According to r²SCAN+rVV10, BiLaNa2Te4 [P2/m] has an E_f of -1.13 eV per atom.
At the r2SCAN level, Y3RuIn5 [P-62m] shows an average Bader charge of Y of 1.58 e, an average Bader charge of Ru of -1.36 e and an average Bader charge of In of -0.68 e.
According to r2SCAN, WAl6O12(0001) surface [R-3] has a surface ionization potential (IP) of 5.26 eV.
According to r2SCAN, Sn2TeSe [P4/mmm] (remark: doubtful: the cell and its end members may not have kept one structure) has a ΔH_mix relative to SnTe (Fm-3m) and SnSe (Fm-3m) of 32.21 meV per atom.
According to SG4, Sn6STe5 [P-3m1] (at 2 GPa) has a frequency of the lowest Γ-point optical mode (negative values denote imaginary frequencies) of 37.44 cm^-1.
At the r²SCAN+SOC level, p-type carriers in ZrHf7O16 [P1] shows a Seebeck coefficient at 600 K and a carrier concentration of 1e+18 cm⁻³ of 758 μV K⁻¹, a Seebeck coefficient at 600 K and a carrier concentration of 1e+19 cm⁻³ of 560 μV K⁻¹, a Seebeck coefficient at 600 K and a carrier concentration of 1e+20 cm⁻³ of 364 μV K⁻¹ and a Seebeck coefficient at 600 K and a carrier concentration of 1e+21 cm⁻³ of 184 μV K⁻¹.
According to r²SCAN+U, VTa2O6 [P42/mnm] (for T = 600 K) has a lattice thermal conductivity (κ_l) along [100] of 4.6 W m-1 K-1, a b-direction phonon thermal conductivity k_ph of 4.6 W m-1 K-1 and a LTC along the c-axis of 4.0 W m-1 K-1.
At the r²SCAN+rVV10 level, Cs4SiS4 [P42/nmc] shows an EFG V_zz (Cs) of 6.38 ×10²¹ V/m², a Cs-site field-gradient asymmetry parameter of 0.66, a Cs quadrupolar coupling constant C_Q (absolute value) of 0.529 MHz, a maximum cesium nuclear quadrupole resonance (NQR) frequency of 0.108 MHz, an EFG V_zz (Si) of 0.41 ×10²¹ V/m² and a Si-site field-gradient asymmetry parameter of 0.00.